{"formula": "lithium uranium oxide (Li6UO6)", "sg": "#166", "case": "single Li ↔ U site swap, charge: 0", "xc": "r2SCAN", "formation energy of a close antisite pair [eV]": 5.39}
{"formula": "Ti3O3N2", "sg": "#63", "case": "single N ↔ O site swap, charge: 0", "xc": "r2SCAN", "formation energy of a close antisite pair [eV]": -0.17}
{"formula": "nickel platinum silicide (Ni7PtSi8)", "sg": "#2", "case": "single Ni ↔ Pt site swap, charge: 0", "xc": "r2SCAN", "formation energy of a close antisite pair [eV]": -0.01}
{"formula": "yttrium tantalum nitride (YTaN2)", "sg": "#62", "case": "single Ta ↔ Y site swap, charge: 0", "xc": "r2SCAN", "formation energy of a close antisite pair [eV]": 3.08}
{"formula": "calciotantite (Ta4CaO11)", "case": "single Ca ↔ Ta site swap, charge: 0", "xc": "r2SCAN", "formation energy of a close antisite pair [eV]": 3.82}
{"formula": "kesterite Ag2ZnGeS4", "sg": "I-4", "case": "Ag and Zn on each other's sites, charge: 0", "xc": "r2SCAN", "formation energy of a close antisite pair [eV]": 0.57}
{"formula": "B2 MnNi", "sg": "Pm-3m", "case": "Mn and Ni on each other's sites, charge: 0", "xc": "r2SCAN", "formation energy of a close antisite pair [eV]": 1.44}
{"formula": "Al4CO4", "sg": "#36", "case": "single C ↔ O site swap, charge: 0", "xc": "r2SCAN", "formation energy of a close antisite pair [eV]": 3.80}
{"formula": "La-Sc-Zn compound LaSc5Zn4", "sg": "#123", "case": "single La ↔ Sc site swap, charge: 0", "xc": "r2SCAN", "formation energy of a close antisite pair [eV]": 0.09}
{"formula": "CuMgF5", "sg": "C2/c", "case": "Cu and Mg on each other's sites, charge: 0", "xc": "r2SCAN", "formation energy of a close antisite pair [eV]": 0.75}
{"formula": "gadolinium rhenium oxide (Gd2ReO5)", "sg": "#85", "case": "single Gd ↔ Re site swap, charge: 0", "xc": "r2SCAN", "formation energy of a close antisite pair [eV]": 5.79}
{"formula": "CdI2-type HfTe2", "case": "single Hf ↔ Te site swap, charge: 0", "xc": "r2SCAN+rVV10", "remark": "ends as another defect, in which an exchanged atom lies far from the site that it was given", "formation energy of a close antisite pair [eV]": 6.94}